Ir8Cu intermetallic in I4/mmm; r2SCAN; density: 21.07 g/cm³; mean distance to the nearest neighbour: 2.675 Å; lattice constant a: 8.116 Å; lattice constant c: 3.832 Å; mean distance from the Ir site to its 12 nearest neighbours: 2.705 Å
lead tin telluride PbSnTe2 in R-3m; rev-vdW-DF2; density: 7.20 g/cm³; energy above competing phases: 5 meV/atom
uranium chromium phosphide UCr6P4 in P-6m2; r2SCAN; density: 7.31 g/cm³
CaMnAl2O6 in C2/c; r²SCAN+U; density: 3.72 g/cm³; energy above competing phases: 49 meV/atom
Y3Rh2IrSn3 intermetallic in P-62m; r2SCAN; density: 8.93 g/cm³
CaLaGdCu6 intermetallic in P6/mmm; PBEsol; density: 7.048 g/cm³; mean distance to the nearest neighbour: 2.629 Å; lattice constant a: 7.303 Å; lattice constant c: 7.321 Å
scandium osmium carbide Sc3OsC4 in Immm; r2SCAN; density: 6.72 g/cm³; energy above competing phases: 2 meV/atom; cohesive energy: 6.88 eV/atom; states at Fermi level: 0.28 per eV per atom
Zn2NCl in P-3m1; r²SCAN+D4; density: 4.71 g/cm³; energy above competing phases: 142 meV/atom